Computed values

compound & space group & functional & result \\
\hline
Mg2Si & Fm-3m & PBE & cell volume V (12 atoms) 257.8 Å³ \\
Sr16AuTi6TaO32 & P4/mmm & r²SCAN & volume of the conventional unit cell (56 atoms) 779.0 Å³ \\
Ag16Sn7OsSe16S8 & Pm & r2SCAN+rVV10 & volume of the conventional unit cell 1234 Å³; number of atoms in the cell 48 \\
La2Hg3 & I4/mmm & r²SCAN & unit-cell volume (Z = 2) 281.4 Å³ \\
HfRu2Si2 & I4/mmm & r²SCAN & unit cell volume 153.3 Å³; number of atoms in the cell 10; volume per atom 15.33 Å³ \\
LaTlSSe & P-6m2 & PBEsol & volume of the conventional unit cell 235.2 Å³; number of formula units Z 2 \\
KAlSeS & C2 & HSE06 & volume of the conventional unit cell (16 atoms) 469.8 Å³ \\
Au2HgCl2Br2 & C2 & r²SCAN & cell volume V 406.1 Å³; number of formula units Z 2 \\
YCuIn3 & Fmm2 & HISS+SOC & unit cell volume 450.5 Å³; number of atoms in the cell 20; volume per atom 22.53 Å³ \\
zinc-blende cadmium monoxide & - & PBEsol & unit cell volume 130.6 Å³; number of atoms in the cell 8 \\
Mg2Cd3O5 & Imm2 & MACE-MPA-0 (machine-learned potential) & unit cell volume 297.4 Å³; number of formula units Z 2 \\
C12H16B2Mg & P21/c & r2SCAN+rVV10 & volume of the unit cell 587.1 Å³; number of formula units Z 2 \\
HfZrVN3 & P6_3mc & PBEsol & unit cell volume (12 atoms) 126.4 Å³ \\
NiTa4Se3 & Pmc2_1 & r2SCAN+rVV10 & unit cell volume 315.4 Å³; number of atoms in the cell 16 \\
CuSnO2 & P4mm & PBE+D3(BJ) & unit cell volume 60.23 Å³; number of formula units Z 1 \\
Mg2LaYNi4Ga4 & C2/m & r2SCAN+rVV10 & conventional cell volume 411.2 Å³; number of formula units Z 2 \\
Zr2O3S & Pmm2 & PBE & conventional cell volume 203.4 Å³; number of formula units Z 2 \\
Hf5Co & P4/mmm & PBEsol & unit cell volume (Z = 1) 115.6 Å³ \\
CaTaN2 & R-3m & r²SCAN & volume of the conventional unit cell (hexagonal axes, Z = 3) 144.1 Å³; volume per atom 12.01 Å³ \\
SnGe5S2Te4 & Cm & r²SCAN & cell volume 643.3 Å³; number of atoms in the cell 24 \\
CoPt5 & P-62m & r²SCAN & conventional cell volume (Z = 1) 89.13 Å³ \\
HfZrWIr & F-43m & r2SCAN+SOC & unit cell volume 284.9 Å³; number of atoms in the cell 16 \\
La2MnCrO6 & P21/c & r²SCAN & unit cell volume (20 atoms) 238.2 Å³; volume per atom 11.91 Å³ \\
δ-NbNi3 & - & AM05 & unit cell volume 95.46 Å³; number of formula units Z 2 \\
vanadium disilicide & Fddd & r²SCAN & unit cell volume (24 atoms) 300.2 Å³; volume per atom 12.51 Å³ \\
Cu3ZnAl2 & P4/mmm & PBEsol & cell volume (Z = 1) 75.96 Å³ \\
strontium hydride bromide & P4/nmm & r²SCAN & unit cell volume 130.8 Å³; number of formula units Z 2 \\
TiNbVSn & F-43m & SevenNet-l3i5 (machine-learned potential) & unit cell volume 278.2 Å³; number of atoms in the cell 16; volume per atom 17.39 Å³ \\
Pd2Pt & P-3m1 & optB86b-vdW & conventional cell volume 45.09 Å³; number of formula units Z 1; volume per atom 15.03 Å³ \\
anti-Ruddlesden–Popper Ba4As2O & I4/mmm & HSE06 & cell volume 459.9 Å³; number of atoms in the cell 14 \\
CoPt2Ni & Cmmm & PBEsol & volume of the unit cell (8 atoms) 103.1 Å³ \\
KRhTe2 & P-3m1 & r²SCAN & unit-cell volume 113.0 Å³; number of formula units Z 1; volume per atom 28.26 Å³ \\